According to r²SCAN with HSE06 band edges, a substitutional Fe impurity at the Mg site (FeMg) in trigonal Ba<sub>3</sub>MgTa<sub>2</sub>O<sub>9</sub> (No. 164) (remark: further charges may be stable) has a transition level ε(+1/+3) measured from the VBM of 1.10 eV, a transition level ε(+1/+3) measured down from the CBM of 3.75 eV, a transition level ε(0/+1) measured from the VBM of 3.06 eV, a transition level ε(0/+1) measured down from the CBM of 1.80 eV and a transition level ε(-1/0) measured from the VBM of 4.42 eV.

According to HSE06, a substitutional H impurity at the O site (HO) in polar orthorhombic HfO<sub>2</sub> (No. 29) (site at 0.23 0.96 0.75, multiplicity 4, Wyckoff letter a) (remark: further charges may be stable) has a transition level ε(-1/+1) measured from the VBM of 4.94 eV and a transition level ε(-1/+1) measured down from the CBM of 1.14 eV.

At the r²SCAN level, O on N's site next to a vacancy of N in beta-Si3N4 (P63/m) shows a transition level ε(0/+2) measured from the VBM of 1.37 eV and a transition level ε(-1/0) measured from the VBM of 3.40 eV.

At the HSE06 level, a substitutional Be impurity at the B site (BeB) in orthorhombic Tm<sub>3</sub>B<sub>5</sub>O<sub>12</sub> (No. 53) (atomic position 8i: 0.2, 0.47, 0.15) (remark: further charges may be stable; 4f levels left out) shows a transition level ε(-1/0) measured from the VBM of 0.85 eV and a transition level ε(-1/0) measured down from the CBM of 6.32 eV.

At the HSE06 level, O vacancy in wurtzite BeO (P63mc) (remark: some electrons of v_O(-4) may be the host's own; v_O(-4) has rearranged away from the named sites; v_O(-4) may not be converged; the host may rearrange around v_O(-4)) shows a transition level ε(-4/-2) measured from the VBM of 8.83 eV and a transition level ε(-4/-2) measured down from the CBM of 0.74 eV.

At the HSE06 level, interstitial Se (Se<sub>i</sub>) in cubic Cd<sub>3</sub>BeSe<sub>4</sub> (No. 215) shows a transition level ε(0/+1) measured from the VBM of 0.44 eV, a transition level ε(0/+1) measured down from the CBM of 1.68 eV, a transition level ε(-2/0) measured from the VBM of 1.89 eV and a transition level ε(-2/0) measured down from the CBM of 0.23 eV.

According to r²SCAN+rVV10 with HSE06 band edges, a substitutional Nb impurity at the Th site (NbTh) in monoclinic Rb<sub>2</sub>SrThS<sub>4</sub> (No. 10) (remark: further charges may be stable) has a transition level ε(0/+1) measured from the VBM of 1.57 eV, a transition level ε(0/+1) measured down from the CBM of 1.64 eV, a transition level ε(-1/0) measured from the VBM of 2.57 eV and a transition level ε(-1/0) measured down from the CBM of 0.64 eV.

According to r²SCAN with HSE06 band edges, a substitutional Mg impurity at the Y site (MgY) in orthorhombic YAgSe<sub>2</sub> (No. 19) has a transition level ε(-1/0) measured from the VBM of 0.03 eV and a transition level ε(-1/0) measured down from the CBM of 2.03 eV.

At the HSE06 level, interstitial Ta in Bi4Ta2O11 (P-1) shows a transition level ε(+3/+5) measured from the VBM of 2.55 eV, a transition level ε(+3/+5) measured down from the CBM of 1.51 eV, a transition level ε(+1/+3) measured from the VBM of 3.18 eV and a transition level ε(+1/+3) measured down from the CBM of 0.87 eV.

According to r²SCAN with HSE06 band edges, interstitial vanadium in monoclinic GaVO<sub>4</sub> (No. 12) (remark: further charges may be stable) has a transition level ε(0/+1) measured from the VBM of 2.84 eV and a transition level ε(0/+1) measured down from the CBM of 0.87 eV.

According to HSE06, a substitutional Sm impurity at the Ca site (SmCa) in orthorhombic CaGe<sub>2</sub>O<sub>5</sub> (remark: 4f levels left out) has a transition level ε(0/+1) measured from the VBM of 4.83 eV and a transition level ε(0/+1) measured down from the CBM of 0.04 eV.

At the HSE06 level, a substitutional Mg impurity at the In site (MgIn) in monoclinic Na<sub>3</sub>Tm<sub>2</sub>InSe<sub>6</sub> (No. 12) (remark: further charges may be stable; 4f levels left out) shows a transition level ε(-1/+1) measured from the VBM of 0.22 eV and a transition level ε(-1/+1) measured down from the CBM of 1.99 eV.

According to DD-RSH-CAM, a vacant Te site (VTe) in monoclinic Ca<sub>5</sub>MgTe<sub>6</sub> (No. 12) (atomic position 4i: 0.26, 0, 0.74) (remark: further charges may be stable) has a transition level ε(+1/+2) measured from the VBM of 1.56 eV, a transition level ε(+1/+2) measured down from the CBM of 1.21 eV, a transition level ε(0/+1) measured from the VBM of 1.88 eV and a transition level ε(0/+1) measured down from the CBM of 0.90 eV.

According to HSE06, a Hg antisite on the Cd site (HgCd) in orthorhombic ordered Hg<sub>0.75</sub>Cd<sub>0.25</sub>S (No. 31) (remark: further charges may be stable) has a transition level ε(0/+2) measured from the VBM of 0.01 eV and a transition level ε(0/+2) measured down from the CBM of 0.88 eV.

At the HSE06 level, Hf on La's site in tetragonal LaOF (P4/nmm) shows a transition level ε(0/+1) measured from the VBM of 4.76 eV, a transition level ε(0/+1) measured down from the CBM of 1.60 eV, a transition level ε(-1/0) measured from the VBM of 4.93 eV and a transition level ε(-1/0) measured down from the CBM of 1.43 eV.

According to r²SCAN with HSE06 band edges, O vacancy in Sr2Zr3O8 (C2/m) (site 4i at 0.4 0 0.55) (remark: further charges may be stable) has a transition level ε(+1/+2) measured from the VBM of 3.43 eV, a transition level ε(+1/+2) measured down from the CBM of 2.08 eV, a transition level ε(0/+1) measured from the VBM of 4.41 eV and a transition level ε(0/+1) measured down from the CBM of 1.10 eV.

At the DD-RSH-CAM level, Mn on Sn's site in Ag2ZnSnS4 (I-4) shows a transition level ε(-1/0) measured from the VBM of 0.61 eV, a transition level ε(-1/0) measured down from the CBM of 1.52 eV, a transition level ε(-2/-1) measured from the VBM of 1.05 eV and a transition level ε(-2/-1) measured down from the CBM of 1.07 eV.

According to r²SCAN with HSE06 band edges, interstitial Sr (Sr<sub>i</sub>) in monoclinic SrSiN<sub>2</sub> (No. 14) (remark: further charges may be stable) has a transition level ε(+1/+2) measured from the VBM of 3.08 eV, a transition level ε(+1/+2) measured down from the CBM of 1.00 eV, a transition level ε(0/+1) measured from the VBM of 3.65 eV and a transition level ε(0/+1) measured down from the CBM of 0.43 eV.

At the r²SCAN+rVV10 with HSE06 band edges level, a vacant Hg site (VHg) in rhombohedral HgGa<sub>4</sub>As<sub>4</sub>Se (No. 160) shows a transition level ε(-1/0) measured from the VBM of 0.02 eV, a transition level ε(-1/0) measured down from the CBM of 0.96 eV, a transition level ε(-2/-1) measured from the VBM of 0.10 eV and a transition level ε(-2/-1) measured down from the CBM of 0.89 eV.

At the r²SCAN with HSE06 band edges level, a substitutional K impurity at the Ba site (KBa) in double perovskite Ba<sub>2</sub>DySbO<sub>6</sub> (remark: further charges may be stable; 4f levels left out) shows a transition level ε(-1/0) measured from the VBM of 0.59 eV and a transition level ε(-1/0) measured down from the CBM of 5.04 eV.

At the HSE06 level, a vacant Si site (VSi) in triclinic RuSi<sub>4</sub>P<sub>4</sub> (No. 1) (site at 0.84 0.97 0.69, multiplicity 1, Wyckoff letter a) (remark: further charges may be stable) shows a transition level ε(-3/-2) measured from the VBM of 2.00 eV and a transition level ε(-3/-2) measured down from the CBM of 0.24 eV.

According to HSE06, a Ba antisite on the Sb site (BaSb) in orthorhombic BaSbO(BO<sub>3</sub>) (No. 62) has a transition level ε(-1/+3) measured from the VBM of 1.69 eV and a transition level ε(-1/+3) measured down from the CBM of 3.15 eV.

According to HSE06, a substitutional Al impurity at the Ge site (AlGe) in monoclinic Ge<sub>2</sub>SiO<sub>6</sub> (No. 15) (remark: further charges may be stable) has a transition level ε(-1/0) measured from the VBM of 1.32 eV and a transition level ε(-1/0) measured down from the CBM of 4.58 eV.

At the r²SCAN level, the N–Ga complex (NO–GaZn) in monoclinic InGaZnO<sub>4</sub> (No. 10) (ordered alloy) shows a transition level ε(0/+1) measured from the VBM of 0.55 eV.

According to r²SCAN with HSE06 band edges, a substitutional Co impurity at the Zn site (CoZn) in monoclinic Zn<sub>2</sub>WO<sub>4</sub> (No. 15) has a transition level ε(0/+1) measured from the VBM of 0.20 eV, a transition level ε(0/+1) measured down from the CBM of 1.67 eV, a transition level ε(-1/0) measured from the VBM of 1.09 eV and a transition level ε(-1/0) measured down from the CBM of 0.78 eV.

At the HSE06 level, the H–N complex (H<sub>i</sub>–N<sub>O</sub>) in rock-salt MgO shows a transition level ε(0/+1) measured from the VBM of 0.78 eV, a transition level ε(0/+1) measured down from the CBM of 5.76 eV, a transition level ε(-2/0) measured from the VBM of 6.28 eV and a transition level ε(-2/0) measured down from the CBM of 0.26 eV.

At the r²SCAN with HSE06 band edges level, a substitutional Tl impurity at the Pb site (TlPb) in triclinic ordered PbZr<sub>0.75</sub>Ti<sub>0.25</sub>O<sub>3</sub> (No. 1) (site at 0.24 0.5 0.74, multiplicity 1, Wyckoff letter a) shows a transition level ε(-1/+1) measured from the VBM of 0.89 eV and a transition level ε(-1/+1) measured down from the CBM of 3.08 eV.

According to DD-RSH-CAM, O vacancy in La2WO6 (Pmn21) (site 2a at 0 0.01 0.54) (remark: further charges may be stable) has a transition level ε(+1/+2) measured from the VBM of 4.14 eV and a transition level ε(+1/+2) measured down from the CBM of 1.47 eV.

According to DD-RSH-CAM, interstitial H in GaPSeS3 (P1) has a transition level ε(-1/+1) measured from the VBM of 2.21 eV and a transition level ε(-1/+1) measured down from the CBM of 1.46 eV.

At the HSE06 level, Ga on Ag's site in AgGaSiSe4 (I-4) (remark: further charges may be stable) shows a transition level ε(+1/+2) measured from the VBM of 1.36 eV, a transition level ε(+1/+2) measured down from the CBM of 1.28 eV, a transition level ε(0/+1) measured from the VBM of 1.42 eV and a transition level ε(0/+1) measured down from the CBM of 1.22 eV.

According to r²SCAN+rVV10 with HSE06 band edges, a substitutional Pb impurity at the Tl site (PbTl) in monoclinic Rb<sub>3</sub>Tl<sub>2</sub>I<sub>5</sub> (No. 12) has a transition level ε(0/+1) measured from the VBM of 2.88 eV, a transition level ε(0/+1) measured down from the CBM of 0.92 eV, a transition level ε(-1/0) measured from the VBM of 2.94 eV, a transition level ε(-1/0) measured down from the CBM of 0.86 eV, a transition level ε(-2/-1) measured from the VBM of 3.64 eV and a transition level ε(-2/-1) measured down from the CBM of 0.17 eV.

At the HSE06 level, a substitutional Zr impurity at the Lu site (ZrLu) in cubic Lu<sub>3</sub>Al<sub>5</sub>O<sub>12</sub> (No. 230) shows a transition level ε(0/+1) measured from the VBM of 5.00 eV, a transition level ε(0/+1) measured down from the CBM of 1.64 eV, a transition level ε(-1/0) measured from the VBM of 6.49 eV and a transition level ε(-1/0) measured down from the CBM of 0.15 eV.